compound & symmetry & case & theory & remark & result \\
\hline
V4ZnC2As & P-6m2 & - & PET-OMat-S (machine-learned potential) & - & arithmetic mean of the Voigt and Reuss shear moduli 98.74 GPa; Hill-averaged Young's modulus 245.0 GPa; stiffness matrix element C11 282.1 GPa; stiffness matrix element C12 90.85 GPa; stiffness matrix element C13 105.4 GPa; stiffness matrix element C33 251.1 GPa \\
HoMg(110) deposited on Ni$_{3}$P(110) & - & - & r2SCAN+rVV10 & - & work of separation (WoS) 3.07 J/m2; shortest nearest-neighbour distance across the interface 2.50 angstrom; Φ(HoMg) − Φ(Ni$_{3}$P) -1.14 eV \\
ScAgGe & P-62m & - & r2SCAN + SOC & The undoped crystal's own electrons and holes change the coefficient by 10 μV/K or more up to 10²⁰ per cm³ at 300 K, up to 10²¹ at 600 K and up to 10²¹ at 900 K, and the second set's often at heavier doping and lower temperature too. Those values, of which some even have their sign reversed, hang on the overlap, and on giving electrons and holes the same relaxation time. r2SCAN can close a real gap. HSE06 gives these bands no gap & undoped Seebeck coefficient at room temperature -16 μV K⁻¹; undoped Seebeck coefficient at 600 K -3 μV K⁻¹; undoped Seebeck coefficient at 900 K 12 μV K⁻¹ \\
Nb$_{5}$B$_{6}$ & Cmmm & T = 600 K & DFT (r2SCAN) & - & cutoff frequency for 50% of the phonon heat transport 164 1/cm; cutoff frequency for 90% of the phonon heat transport 218 1/cm \\
LiNbIrAl & P-42m & under biaxial strain of -1.6% in the (100) plane & DFT (r2SCAN) & - & N(E) within ~0.4 eV of E$_{F}$ 0.184 states/eV per atom; strain energy 5.820 meV atom⁻¹; mean in-plane stress (negative in compression) -3.986 GPa \\
Zr$_{4}$C$_{2}$Sb & Cmcm & - & DFT (r2SCAN) & - & unscreened free-carrier plasma energy ħω_p 2.81 eV; smallest principal Drude plasma energy ħω_p 2.22 eV; first (lowest) plasmon energy 18.18 eV; fraction of incident sunlight absorbed by an opaque specimen 50 %; luminous transmittance of a 10 nm thick film 34 %; width of the hyperbolic frequency range 0.00 eV \\
ZnMn$_{3}$O$_{10}$ & P-1 & - & r2SCAN+U+rVV10 & - & E above hull 76 meV atom⁻¹; mass density 3.66 g/cm^3 \\
ScNiRhAu & Pmmm & - & DFT (r2SCAN) & - & bulk resistivity times mean free path along the axis where the product is largest 13.4 ×10⁻¹⁶ Ω m²; spin polarisation of the current -10 % \\
PrCuSi & P6$_{3}$/mmc & - & DFT (r2SCAN) & - & shear modulus μ 51.2 GPa; Young modulus 130 GPa; Poisson's ratio ν 0.27; mass density 6.20 g/cm^3; bulk modulus 91.3 GPa; universal anisotropy index A^U 0.50 \\
Hg$_{3}$PaSe$_{2}$F$_{6}$ & C2/m & - & r2SCAN+rVV10 & - & hole effective mass at 27° from the c* axis 3.9 m0; hole effective mass along [010] 4.4 m0; effective mass of holes at an angle of 13° to [10−1] 10 m0 \\
BaRuTeO$_{6}$ & P312 & - & DFT (r2SCAN) & - & effective mass of holes in the a–b plane 1.7 m0 \\
MgScZr2N4 & I-4m2 & - & DFT (r2SCAN) & - & net magnetization 0.00 μB per atom \\
LaS(100) deposited on SrS(100) & - & - & r2SCAN+rVV10 & this method failed a lab check: work of separation & work of separation (WoS) 1.35 J/m2 \\
CoCrGeO6 & P42nm & - & r2SCAN+U & - & bulk resistivity times mean free path along the axis where the product is largest 544 ×10⁻¹⁶ Ω m²; spin polarisation of the current 100 % \\
Na$_{2}$MnTe$_{2}$ & Ibam & - & r2SCAN+rVV10 & - & √⟨u²⟩ per Cartesian component for Na at 0 K 0.079 angstrom; √⟨u²⟩ per Cartesian component for Mn at 0 K 0.051 angstrom; √⟨u²⟩ per Cartesian component for Te at 0 K 0.046 angstrom \\
Y3NbN4 & Cmmm & - & DFT (r2SCAN) & - & calculated band-gap energy 0.00 eV \\
chiolite-type Na$_{5}$Fe$_{3}$F$_{14}$ & P4/mnc & - & hybrid DFT (HSE06) & - & calculated band-gap energy 4.77 eV \\
Pd4Si & P4/nbm & - & MS-B86bl & - & calculated band-gap energy 0.00 eV \\
ferroelectric orthorhombic hafnium oxide & - & substitutional Mg impurity at the Hf site & DFT (r2SCAN) & the host may rearrange around Mg_Hf(+1); the host may rearrange around Mg_Hf(0) & ε(0/+) − E$_{v}$ 0.08 eV \\
RbLiPtCl$_{6}$ & P312 & - & r2SCAN+rVV10 & - & 4p-projected electron count per Rb site in the occupied bands 6.0; centre of gravity of the occupied Rb 4p states with respect to the top of the valence band -8.87 eV; 5d-projected electron count per Pt site in the occupied bands 8.0; centre of gravity of the occupied Pt 5d states with respect to the top of the valence band -3.31 eV; 3p-projected electron count per Cl site in the occupied bands 5.4; centre of gravity of the occupied Cl 3p states with respect to the top of the valence band -1.70 eV \\
Nb3VSn2C2 & P3m1 & - & DFT (r2SCAN) & - & optical dielectric constant (real part, 633 nm) -1.1; ε″(633 nm) 16 \\
LiCrMo2O8 & P-1 & - & r2SCAN+U & - & E above hull 0.0 meV atom⁻¹; mass density 4.03 g/cm^3 \\
NiN$_{2}$S$_{2}$ & C2/m & - & r2SCAN+rVV10 & - & m$_{h}$* (DOS) 3.0 m0; effective density of states for holes at room temperature 1.3e+20 per cm³; E(VB) − E(VB−1) 0.01 eV \\
Pb$_{2}$CoTeO$_{6}$ & R-3 & - & r2SCAN+U & - & elastic stiffness constant C$_{11}$ 176 GPa; elastic stiffness constant C$_{12}$ 129 GPa; elastic stiffness constant C$_{13}$ 101 GPa; elastic stiffness constant C$_{33}$ 231 GPa; elastic stiffness constant C$_{44}$ 44.5 GPa; elastic stiffness constant C$_{14}$ 20.6 GPa \\